{"compound": "Ca5Mg4V6O24", "space_group": "C2", "system": "(100) surface", "method": "r2SCAN", "surface energy γ [J/m^2]": 1.80}
{"compound": "SrRh6As4", "space_group": "P-6m2", "system": "(20-21) surface plane", "method": "r2SCAN", "surface energy γ [J/m^2]": 1.14}
{"compound": "Sc15VRu8OsPt7", "space_group": "R3m", "system": "(10-14) surface plane", "method": "r2SCAN", "surface energy γ [J/m^2]": 1.96}
{"compound": "ε-FeSi-type NiSi", "system": "(001) surface plane, film thickness 11.2 Å", "method": "PBEsol", "surface energy γ [J/m^2]": 1.07}
{"compound": "ZrTaOs", "space_group": "Imma", "system": "(121) surface plane", "method": "r2SCAN", "surface energy γ [J/m^2]": 2.72}
{"compound": "CrAl3", "space_group": "I4/mmm", "system": "(112) surface plane", "method": "r2SCAN", "surface energy γ [J/m^2]": 1.34}
{"compound": "Sr2AuCdSnBi", "space_group": "P3m1", "system": "(10-13) surface plane", "method": "r²SCAN+rVV10", "surface energy γ [J/m^2]": 0.80}
{"compound": "CaAuBi", "space_group": "P63/mmc", "system": "(10-12) surface plane", "method": "r²SCAN+rVV10", "surface energy γ [J/m^2]": 0.53}
{"compound": "YTaN2O", "space_group": "Pmc21", "system": "(010) surface, 6.1 Å film", "method": "PBEsol", "surface energy γ [J/m^2]": 0.75}
{"compound": "CaNb2O6", "space_group": "C2/m", "system": "(001) surface plane, terminated by O over Nb, O and O", "method": "r2SCAN", "surface energy γ [J/m^2]": 1.17}
{"compound": "SrAlSi", "space_group": "P-6m2", "system": "(0001) surface plane", "method": "r2SCAN", "surface energy γ [J/m^2]": 0.90}
{"compound": "ZnSe", "space_group": "Fm-3m", "system": "(211) surface", "method": "r2SCAN", "remark": "perhaps lowered by a distortion", "surface energy γ [J/m^2]": 0.22, "experiment": "ZnSe (F-43m): surface energy 0.6 J/m² ((110) face, fracture energy, fracture experiments)"}